{"compound": "Ti4CrMnAl2", "space_group": "P-4m2", "method": "r2SCAN", "conventional cell volume (8 atoms) [Å³]": 127.0}
{"compound": "CoPt2Ni2Si4", "space_group": "P3m1", "method": "PET-OMat-S (machine-learned potential)", "conventional cell volume [Å³]": 126.9, "number of formula units Z": 1}
{"compound": "Mo3S5Se", "space_group": "P3m1", "method": "optPBE-vdW", "conventional cell volume (9 atoms) [Å³]": 173.1}
{"compound": "AuCs2P", "space_group": "Cmcm", "method": "PET-OMat-S+D3(BJ) (machine-learned potential)", "conventional cell volume [Å³]": 548.5, "number of atoms in the cell": 16, "volume per atom [Å³]": 34.28}
{"compound": "Cd3ZnC4N8", "space_group": "R-3m", "method": "PET-OMAD-S (machine-learned potential)", "conventional cell volume (hexagonal axes) [Å³]": 594.3, "number of formula units Z": 3}
{"compound": "Hg4NaAs3", "space_group": "R-3m", "method": "r2SCAN", "conventional cell volume (hexagonal axes, 24 atoms) [Å³]": 624.7}
{"compound": "orthorhombic ZnCl2", "method": "LDA", "conventional cell volume [Å³]": 263.6, "number of atoms in the cell": 12, "volume per atom [Å³]": 21.97}
{"compound": "spinel Al2HgS4", "method": "r2SCAN", "conventional cell volume (56 atoms) [Å³]": 1099}
{"compound": "PbSnIn2Au8Sb4", "space_group": "Cmmm", "method": "PET-OMat-S (machine-learned potential)", "conventional cell volume (32 atoms) [Å³]": 775.1, "volume per atom [Å³]": 24.22}
{"compound": "ferruccite (NaBF4)", "method": "r2SCAN", "conventional cell volume (Z = 4) [Å³]": 278.7}
{"compound": "Rb", "space_group": "Im-3m", "method": "PBEsol", "conventional cell volume (2 atoms) [Å³]": 172.5, "volume per atom [Å³]": 86.27}
{"compound": "Al2Ga3InN6", "space_group": "Pmm2", "method": "PBEsol", "conventional cell volume (12 atoms) [Å³]": 140.0}